DFT results

C4H4N2OS (P21/c) by r2SCAN+rVV10 → nearest neighbours (H–N) 1.03 Å, nearest neighbours (C–H) 1.08 Å, nearest neighbours (C–O) 1.23 Å, nearest neighbours (C–N) 1.35 Å, nearest neighbours (C–S) 1.68 Å
GePH (Cmc21) by r2SCAN+rVV10 → nearest neighbours (P–H) 1.42 Å, nearest neighbours (Ge–P) 2.41 Å
Cu2GaAlO4 (P-3m1) by r2SCAN meta-GGA → nearest neighbours (Cu–O) 1.85 Å, nearest neighbours (Al–O) 1.93 Å, nearest neighbours (Ga–O) 1.97 Å
Rh2VGa (P4/mmm) by r2SCAN meta-GGA → nearest neighbours (Rh–Ga) 2.60 Å, nearest neighbours (Rh–V) 2.65 Å
BaCa2Ag (Cmcm) by r2SCAN meta-GGA → nearest neighbours (Ca–Ag) 3.21 Å, nearest neighbours (Ba–Ag) 3.53 Å
Er2Ni3Si5 (Ibam) by r2SCAN meta-GGA → nearest neighbours (Ni–Si) 2.25 Å, nearest neighbours (Er–Si) 2.83 Å
LiAgRuBr6 (P-31c) by r2SCAN+rVV10 → nearest neighbours (Ru–Br) 2.49 Å, nearest neighbours (Li–Br) 2.64 Å, nearest neighbours (Ag–Br) 2.81 Å
YbAl2Si2O8 (P-3c1) by r2SCAN meta-GGA → nearest neighbours (Si–O) 1.58 Å, nearest neighbours (Al–O) 1.70 Å, nearest neighbours (Yb–O) 2.46 Å
TlOsBr6 (C2/c) by r2SCAN+rVV10 → nearest neighbours (Os–Br) 2.46 Å, nearest neighbours (Tl–Br) 3.29 Å
V6O13 (Cm) by r2SCAN+U → nearest neighbours (V–O) 1.64 Å
Na5Ce3S8 (R-3m) by r2SCAN meta-GGA → nearest neighbours (Ce–S) 2.75 Å, nearest neighbours (Na–S) 2.87 Å
La5Pd2Au5 (C2/m) by r2SCAN meta-GGA → nearest neighbours (Pd–Au) 2.75 Å, nearest neighbours (La–Pd) 3.00 Å, nearest neighbours (Au–Au) 3.02 Å, nearest neighbours (La–Au) 3.07 Å
CuMoO3F2 (P21/m) by r2SCAN+U → nearest neighbours (Mo–O) 1.73 Å, nearest neighbours (Cu–O) 1.90 Å, nearest neighbours (Cu–F) 1.93 Å
Ca2AuZn4Ge3 (P-4m2) by r2SCAN meta-GGA → nearest neighbours (Zn–Ge) 2.43 Å, nearest neighbours (Au–Zn) 2.58 Å, nearest neighbours (Ca–Zn) 3.19 Å
Y2CoRu3 (R-3m) by r2SCAN meta-GGA → nearest neighbours (Co–Ru) 2.62 Å, nearest neighbours (Y–Ru) 3.08 Å
Sm-type Y by r2SCAN meta-GGA → nearest neighbours (Y–Y) 3.59 Å